Task: estimate the hybrid DFT (HSE06) result for MgCdBe2S4 (P3m1).
Answer: cell volume V 151.0 Å³ and number of formula units Z 1

Task: estimate the DFT (PBEsol) result for HfZrO4 (P21/c).
Answer: cell volume V (12 atoms) 151.1 Å³

Task: estimate the r2SCAN+rVV10 result for ZrCl4 (Pca21).
Answer: cell volume V (20 atoms) 542.4 Å³

Task: estimate the rev-vdW-DF2 result for RbAsSeS (Cm).
Answer: cell volume V 244.0 Å³ and number of atoms in the cell 8

Q: What does DFT (PBE) give for MgHg3Zn2S6 (P3m1)?
A: The cell volume V (12 atoms) is 287.5 Å³.

Q: What does r2SCAN+U give for NiVF4 (P-42_1m)?
A: The cell volume V is 141.6 Å³ and the number of formula units Z is 2.

Task: estimate the r2SCANh result for CaIr2P2 (P3_221).
Answer: cell volume V (Z = 3) 265.1 Å³ and volume per atom 17.67 Å³

Q: What does DFT (r2SCAN) give for NiGeO3 (R-3)?
A: The cell volume V (hexagonal axes, 30 atoms) is 287.7 Å³ and the volume per atom is 9.590 Å³.

Task: estimate the DFT (r2SCAN) result for Cs2AgSnAs2Cl (I-4m2).
Answer: cell volume V 440.6 Å³ and number of atoms in the cell 14

Q: What does BEEF-vdW give for GeSi7 (R3m)?
A: The cell volume V (hexagonal axes, 24 atoms) is 498.1 Å³.

Task: estimate the rev-vdW-DF2 result for SnO (P63mc).
Answer: cell volume V 80.55 Å³ and number of formula units Z 2

Task: estimate the Vashishta (force field) result for SiO2 (P6422).
Answer: cell volume V 120.0 Å³ and number of atoms in the cell 9

Q: What does DFT (PBEsol) give for Mn3Ni (P6_3/mmc)?
A: The cell volume V (8 atoms) is 81.92 Å³.

Task: estimate the DFT (r2SCAN) result for Ca3Cu3(AsO4)4 (P2_1/c).
Answer: cell volume V 686.4 Å³ and number of atoms in the cell 52

Task: estimate the PET-OMAD-S+D3(BJ) (machine-learned potential) result for BaPbTi2O6 (Amm2).
Answer: cell volume V (20 atoms) 244.1 Å³ and volume per atom 12.20 Å³

Q: What does PET-OMAD-S (machine-learned potential) give for C14 Be2V?
A: The cell volume V is 114.3 Å³ and the number of formula units Z is 4.